Simulation summary

| Crystal | Space group | expt. | Theory | Remark | Result |
|---|---|---|---|---|---|
| K4Y3ScS8 | R-3m | - | r2SCAN+rVV10 | - | ΔE_hull 9 meV/atom; cohesive energy (E_coh) 5.01 eV per atom; density ρ 3.03 g/cc |
| defect chalcopyrite CdGa₂S₄ | - | density 4.03 g/cm³ (defect chalcopyrite) | DFT (r2SCAN) | - | ΔE_hull 0.0 meV/atom; cohesive energy (E_coh) 3.50 eV per atom; density ρ 3.95 g/cc |
| AgAs₂O₆ | C2/c | - | DFT (r2SCAN) | - | ΔE_hull 84 meV/atom; cohesive energy (E_coh) 3.82 eV per atom; density ρ 4.60 g/cc |
| Na₂SnTeO₆ | P2₁/c | - | DFT (r2SCAN) | - | ΔE_hull 43 meV/atom; cohesive energy (E_coh) 4.11 eV per atom; density ρ 5.65 g/cc; formation energy per atom including spin-orbit coupling -1.629 eV per atom |
| Dy₃Si₂O₆Cl₅ | C2/m | - | DFT (r2SCAN) | 4f levels left out | ΔE_hull 0.0 meV/atom; density ρ 4.39 g/cc |
| Bi3O2(AsO4)2 | P-1 | - | DFT (r2SCAN) | - | ΔE_hull 59 meV/atom; cohesive energy (E_coh) 4.04 eV per atom; density ρ 7.42 g/cc; formation energy per atom including spin-orbit coupling -1.204 eV per atom |
| AgCrHfS4 | P2 | - | DFT (r2SCAN) | - | ΔE_hull 24 meV/atom; cohesive energy (E_coh) 4.68 eV per atom; density ρ 5.40 g/cc; formation energy per atom including spin-orbit coupling -1.172 eV per atom |
| Ga₂Te₃ | C2/m | Ga2Te3 (F-43m): cohesive energy 3.04 eV per atom (heats of formation), formation enthalpy -199 kJ/mol (298 K, calorimetry); Ga2Te3 (zinc blende, F-43m): density 5.57 g/cm³ | r2SCAN+rVV10 | - | ΔE_hull 101 meV/atom; cohesive energy (E_coh) 3.00 eV per atom; density ρ 5.51 g/cc; formation energy per atom including spin-orbit coupling -0.277 eV per atom |
| C₁₆H₉ClF₃N₃O₂ | Pc | - | r2SCAN+rVV10 | - | ΔE_hull 353 meV/atom; cohesive energy (E_coh) 5.20 eV per atom; density ρ 1.67 g/cc |
| Mg2CoF6 | R3 | - | r2SCAN+U | - | ΔE_hull 85 meV/atom; density ρ 3.42 g/cc |
| Ba₄GeAs₄ | P4₂/nmc | Ba4GeAs4 (P-43n): density 5.04 g/cm³ (single crystal, measured density) | r2SCAN+rVV10 | - | ΔE_hull 29 meV/atom; cohesive energy (E_coh) 3.98 eV per atom; density ρ 5.09 g/cc |
| Yb₂ScNbO₆ | Fm-3m | - | DFT (r2SCAN) | - | ΔE_hull 218 meV/atom; cohesive energy (E_coh) 6.39 eV per atom; density ρ 7.52 g/cc; formation energy per atom including spin-orbit coupling -3.214 eV per atom |